With WC, we obtain for tetragonal intermetallic Sc5Ag4In (P4/mmm) a calculated bandgap energy of 0.00 eV.
Calculations on a Mg3Zn electrode on amorphous ZrO2 with r2SCAN with HSE06 band edges (remark: a learned potential made the glass; doubtful) yield a hole barrier height of 4.384 eV.
With HSE06, we obtain for monoclinic magnesium scandium chloride MgScCl4 (P2/m) a calculated bandgap energy of 1.66 eV.
Calculations on orthorhombic CaS3 (calcium trisulfide) (Aea2) (-2.25% equibiaxial strain in (001), other strain components zero) with r²SCAN yield a min. optical phonon freq. at Γ (imag. as negative) of 15.90 1/cm.
With r2SCAN+rVV10, we obtain for triclinic rubidium silver niobium chloride RbAg2NbCl8 (P-1) a Rb-site V_zz of -3.62 ×10²¹ V/m², an EFG asymmetry (Rb) of 0.16, an absolute value of eQV_zz/h at the rubidium nucleus of 11.7 MHz, a highest zero-field quadrupole resonance frequency of the Rb nuclei of 5.86 MHz, an Ag-site V_zz of 7.79 ×10²¹ V/m² and an EFG asymmetry (Ag) of 0.83.
With r²SCAN, we obtain for the (111) surface of Ti6Co7Al16 (Fm-3m) an E_surf of 1.99 J m⁻².
Calculations on rhombohedral strontium vanadium fluoride SrVF6 (R-3m) (in the BaVF6 lattice) with GAM yield a highest spin magnetic moment among all atomic sites of 1.056 μ_B.
With r2SCAN+SOC, we obtain for monoclinic sodium cadmium zirconium fluoride NaCdZr2F11 (C2/m) a spin-orbit-induced spin splitting in the valence band of 0.00 meV, a valence-band spin-splitting constant of 0.00 eV Å, a CB spin splitting of 0.00 meV and a spin-splitting parameter α of the conduction band of 0.00 eV Å.
Calculations on triclinic intermetallic Y2Sn3 (P-1) with r²SCAN yield a ΔH_f of -0.69 eV/atom.
Calculations on CsCuTe (C2/m) with r2SCAN+rVV10 yield an electron occupation of the 5p subshell per cesium atom of 6.0, an occupied Cs 5p band center relative to the valence band maximum of -10.03 eV, an electron occupation of the 3d subshell per copper atom of 9.8, an occupied Cu 3d band center relative to the valence band maximum of -2.91 eV, an electron occupation of the 5s subshell per tellurium atom of 1.8 and an occupied Te 5s band center relative to the valence band maximum of -11.76 eV.
With r2SCAN+rVV10, we obtain for the (-111) facet of triclinic C2H12F6N2O6P2U2 (P-1) (H termination above HF) an E_surf of 0.47 J m⁻².
With r2SCAN shifted to the HSE06 gap, we obtain for cubic ordered Sr0.5Ca0.5Zr0.5Ti0.5O3 (F-43m) an optical absorption edge at 10 μm⁻¹ (direct transitions only) of 4.74 eV, an α_dir(589 nm) of 0.00 per μm and a limiting efficiency of a 0.5-micrometre-thick solar cell based on the direct absorption spectrum of 0.0 %.